* V2WIr3 [P4/mmm]: r²SCAN shear elastic modulus 154 GPa, Young's modulus E 398 GPa, Poisson's coefficient ν 0.29, density ρ 17 g cm⁻³, modulus of hydrostatic compression 315 GPa, universal anisotropy 0.70
* Zr3NbC4 [Cmmm]: r²SCAN shear elastic modulus 191 GPa, Young's modulus E 456 GPa, Poisson's coefficient ν 0.20, density ρ 6.86 g cm⁻³, modulus of hydrostatic compression 251 GPa, universal anisotropy 0.02
* RbFe(SO4)2 [P-3]: r2SCAN+U shear elastic modulus 24.2 GPa, Young's modulus E 56.3 GPa, Poisson's coefficient ν 0.16, density ρ 3.24 g cm⁻³, modulus of hydrostatic compression 26.2 GPa, universal anisotropy 1.1
* PrNi2B2C [I4/mmm]: r²SCAN shear elastic modulus 75 GPa, Young's modulus E 197 GPa
* La6ScZn2 [C2/m]: r²SCAN shear elastic modulus 16.0 GPa, Young's modulus E 41.5 GPa, Poisson's coefficient ν 0.29, density ρ 6.07 g cm⁻³, modulus of hydrostatic compression 33.7 GPa, universal anisotropy 0.49
* Ti2SbP [P63/mmc]: r²SCAN shear elastic modulus 76.7 GPa, Young's modulus E 190 GPa, Poisson's coefficient ν 0.24, density ρ 5.72 g cm⁻³, modulus of hydrostatic compression 121 GPa, universal anisotropy 0.60
* Bi2SbSe4 [C2/m]: r2SCAN+rVV10 shear elastic modulus 9.7 GPa, Young's modulus E 27.0 GPa, Poisson's coefficient ν 0.39, density ρ 6.75 g cm⁻³, modulus of hydrostatic compression 40.7 GPa, universal anisotropy 0.74
* CrSI [Pmmn]: r2SCAN+rVV10 shear elastic modulus 23 GPa, Young's modulus E 55 GPa
* D024 TiPd3 [P63/mmc]: r²SCAN shear elastic modulus 89.0 GPa, Young's modulus E 232 GPa, Poisson's coefficient ν 0.30, density ρ 10.3 g cm⁻³, modulus of hydrostatic compression 198 GPa, universal anisotropy 0.14
* SrCaRuH6 [F-43m]: r²SCAN shear elastic modulus 38 GPa, Young's modulus E 92 GPa
* alpha-Ta5Si3 [I4/mcm]: PBEsol shear elastic modulus 142 GPa, Young's modulus E 354 GPa
* SrCo2SbF8 [P-1]: r2SCAN+U shear elastic modulus 26.0 GPa, Young's modulus E 68.2 GPa, Poisson's coefficient ν 0.31, density ρ 4.80 g cm⁻³, modulus of hydrostatic compression 54.9 GPa, universal anisotropy 1.1
* Hf2B2N [P-6m2]: r²SCAN shear elastic modulus 203 GPa, Young's modulus E 483 GPa
* TiCl3 [P31]: r2SCAN+U+rVV10 shear elastic modulus 10.5 GPa, Young's modulus E 26.4 GPa, Poisson's coefficient ν 0.26, density ρ 2.64 g cm⁻³, modulus of hydrostatic compression 16.9 GPa, universal anisotropy 1.9 [lab value: TiCl3 (hexagonal): density 2.64 g/cm³ (298 K)]
* TiWB [Cmcm]: r²SCAN shear elastic modulus 142 GPa, Young's modulus E 358 GPa, Poisson's coefficient ν 0.26, density ρ 11 g cm⁻³, modulus of hydrostatic compression 251 GPa, universal anisotropy 0.20
* Mg2TiH6 [P-3m1]: r²SCAN shear elastic modulus 29 GPa, Young's modulus E 66 GPa
* Tb3Ga5O12 [Ia-3d]: r²SCAN shear elastic modulus 90.4 GPa, Young's modulus E 232 GPa, Poisson's coefficient ν 0.28, density ρ 7.26 g cm⁻³, modulus of hydrostatic compression 179 GPa, universal anisotropy 0.01 [lab value: density 7.13 g/cm³ (theoretical density)]
* Sc2MgHfRh4 [R-3m]: r²SCAN shear elastic modulus 70.0 GPa, Young's modulus E 183 GPa, Poisson's coefficient ν 0.30, density ρ 8.99 g cm⁻³, modulus of hydrostatic compression 156 GPa, universal anisotropy 0.01
* Na4NiO4 [P-1]: r2SCAN+U shear elastic modulus 27 GPa, Young's modulus E 69 GPa
* Re2B [Fddd]: LDA shear elastic modulus 142 GPa, Young's modulus E 383 GPa
* BaMgCo2F8 [P-1]: r2SCAN+U shear elastic modulus 25.5 GPa, Young's modulus E 66.1 GPa, Poisson's coefficient ν 0.30, density ρ 4.22 g cm⁻³, modulus of hydrostatic compression 48.9 GPa, universal anisotropy 1.5
* Ba6TeS5 [C2/m]: r2SCAN+rVV10 shear elastic modulus 24.6 GPa, Young's modulus E 62.0 GPa, Poisson's coefficient ν 0.26, density ρ 4.48 g cm⁻³, modulus of hydrostatic compression 43.2 GPa, universal anisotropy 1.0
* NaC7Bi3 [P6/m]: r2SCAN+rVV10 shear elastic modulus 43 GPa, Young's modulus E 107 GPa
* HfTiCo2Sb2 [Pm]: r²SCAN shear elastic modulus 87.3 GPa, Young's modulus E 220 GPa, Poisson's coefficient ν 0.26, density ρ 9.29 g cm⁻³, modulus of hydrostatic compression 153 GPa, universal anisotropy 0.12
* HfIn [P4/mmm]: r²SCAN shear elastic modulus 60.1 GPa, Young's modulus E 152 GPa, Poisson's coefficient ν 0.26, density ρ 11.4 g cm⁻³, modulus of hydrostatic compression 107 GPa, universal anisotropy 0.56
* ScMgZnSn [Pmmm]: r²SCAN shear elastic modulus 50.6 GPa, Young's modulus E 122 GPa, Poisson's coefficient ν 0.21, density ρ 5.30 g cm⁻³, modulus of hydrostatic compression 68.3 GPa, universal anisotropy 0.19
* Ni2ZrGe [P63/mmc]: r²SCAN shear elastic modulus 85.4 GPa, Young's modulus E 221 GPa, Poisson's coefficient ν 0.29, density ρ 8.20 g cm⁻³, modulus of hydrostatic compression 175 GPa, universal anisotropy 0.03
* Mg3Au [P63/mmc]: r²SCAN shear elastic modulus 33 GPa, Young's modulus E 85 GPa
* ZrFe4Rh [F-43m]: r²SCAN shear elastic modulus 80.1 GPa, Young's modulus E 208 GPa, Poisson's coefficient ν 0.30, density ρ 8.41 g cm⁻³, modulus of hydrostatic compression 173 GPa, universal anisotropy 0.09
* OsSi [Pm-3m]: r²SCAN shear elastic modulus 142 GPa, Young's modulus E 372 GPa
* NaNiO2 [C2/m]: r2SCAN+U shear elastic modulus 79 GPa, Young's modulus E 194 GPa
* Y2Cr4Al3C3 [C2/c]: r²SCAN shear elastic modulus 104 GPa, Young's modulus E 244 GPa, Poisson's coefficient ν 0.18, density ρ 5.04 g cm⁻³, modulus of hydrostatic compression 126 GPa, universal anisotropy 0.05